Task: estimate the DFT (r2SCAN) result for rhombohedral CaPd3PbS2 (R-3m).
Answer: magnetic moment per atom 0.00 μB per atom

Task: estimate the PBE0 result for CsPbF3 (R3c).
Answer: magnetic moment per atom 0.00 μB per atom

Q: What does HSEsol give for NaLiAl2Se4 (Pm)?
A: The magnetic moment per atom is 0.00 μB per atom.

Q: What does DFT-PBE give for rock-salt EuTe (Fm-3m)?
A: The magnetic moment per atom is 3.50 μB per atom.

Q: What does r²SCAN+rVV10 give for YNiRh2Si2 (Imma)?
A: The magnetic moment per atom is 0.00 μB per atom.

Q: What does r²SCAN+rVV10 give for monoclinic NaMo2O4 (P21/m)?
A: The magnetic moment per atom is 0.00 μB per atom.

Q: What does hybrid DFT (HSE06) give for BaCd(SO4)2 (C2/c)?
A: The magnetic moment per atom is 0.00 μB per atom.

Q: What does r²SCAN+rVV10 give for ZrPSe (I4/mmm)?
A: The magnetic moment per atom is 0.00 μB per atom.

Task: estimate the r²SCAN+rVV10 result for monoclinic TlGaSi3As4 (C2/m).
Answer: magnetic moment per atom 0.00 μB per atom

Q: What does DFT-PBE give for rhombohedral AgRhS2 (R-3m)?
A: The magnetic moment per atom is 0.00 μB per atom.

Task: estimate the DFT (r2SCAN) result for Sr2CaAs2 (P21/m).
Answer: magnetic moment per atom 0.00 μB per atom

Q: What does DFT-PBE give for tetragonal Th2GeS (P4/nmm)?
A: The magnetic moment per atom is 0.00 μB per atom.

Task: estimate the r²SCAN+D3 result for AgHgSI (P212121).
Answer: magnetic moment per atom 0.00 μB per atom

Task: estimate the r²SCAN+rVV10 result for monoclinic Tl2ZnF8 (C2/m).
Answer: magnetic moment per atom 0.00 μB per atom

Task: estimate the DFT-PBE result for tetragonal Ti2Ir (I4/mmm).
Answer: magnetic moment per atom 0.00 μB per atom

Q: What does DFT (r2SCAN) give for orthorhombic Ca3VN3 (Cmcm)?
A: The magnetic moment per atom is 0.00 μB per atom.

Q: What does DFT (r2SCAN) give for hexagonal YPt3H3 (P63/mmc)?
A: The magnetic moment per atom is 0.00 μB per atom.

Task: estimate the DFT (r2SCAN) result for Nb7Si2O11 (P-3m1).
Answer: magnetic moment per atom 0.00 μB per atom

Task: estimate the DFT (r2SCAN) result for hexagonal PdH (P63/mmc).
Answer: magnetic moment per atom 0.00 μB per atom

Q: What does DFT (r2SCAN) give for orthorhombic Pa2Ru3Os2B4 (Fmmm) (remark: the magnetic order is undecided)?
A: The magnetic moment per atom is 0.00 μB per atom.

Task: estimate the r²SCAN+rVV10 result for YAlN2 (P3m1).
Answer: magnetic moment per atom 0.00 μB per atom

Q: What does hybrid DFT (HSE06) give for triclinic Na3LuTiO5 (P1)?
A: The magnetic moment per atom is 0.00 μB per atom.

Q: What does DFT (r2SCAN) give for KSbO3 (P-31m)?
A: The magnetic moment per atom is 0.00 μB per atom.

Task: estimate the DFT (r2SCAN) result for Cu2MgSnS4 (I-4).
Answer: magnetic moment per atom 0.00 μB per atom